r2SCAN+rVV10 gives CmOBr (P4/nmm) a distance to the convex hull of 0.0 meV atom⁻¹, a cohesive energy of the solid of 5.91 eV/atom, a D<sub>calc</sub> of 9.31 g cm⁻³, a net magnetisation of 0.00 μB per formula unit and a SOC-corrected formation energy of -3.063 eV/atom. r2SCAN+rVV10 predicts that As2 Se2 Te1 (No. 166) has a distance to the convex hull of 72 meV atom⁻¹, a cohesive energy of the solid of 2.83 eV/atom, a D<sub>calc</sub> of 5.87 g cm⁻³ and a SOC-corrected formation energy of -0.018 eV/atom. r²SCAN predicts that CuMg30ZnO32 (P4/mmm) has a distance to the convex hull of 12 meV atom⁻¹, a cohesive energy of the solid of 5.16 eV/atom and a D<sub>calc</sub> of 3.82 g cm⁻³. r²SCAN predicts that Na2 O4 Rh1 Y1 (No. 10) has a distance to the convex hull of 53 meV atom⁻¹, a cohesive energy of the solid of 5.03 eV/atom and a D<sub>calc</sub> of 5.20 g cm⁻³. r2SCAN+U+rVV10 predicts that NaLiFe2Cl8 (I-4m2) has a distance to the convex hull of 68 meV atom⁻¹ and a D<sub>calc</sub> of 2.33 g cm⁻³. r2SCAN+rVV10 predicts that TaHTeSe (R3m) has a distance to the convex hull of 8 meV atom⁻¹, a cohesive energy of the solid of 4.63 eV/atom, a D<sub>calc</sub> of 8.60 g cm⁻³ and a SOC-corrected formation energy of -0.651 eV/atom. r2SCAN+rVV10 predicts that Fr2InGaI6 (Fm-3m) has a distance to the convex hull of 42 meV atom⁻¹, a D<sub>calc</sub> of 5.41 g cm⁻³ and a SOC-corrected formation energy of -1.028 eV/atom. r2SCAN+rVV10 gives As4 H10 Mg1 O16 (No. 2) a distance to the convex hull of 10 meV atom⁻¹, a cohesive energy of the solid of 4.01 eV/atom and a D<sub>calc</sub> of 3.10 g cm⁻³.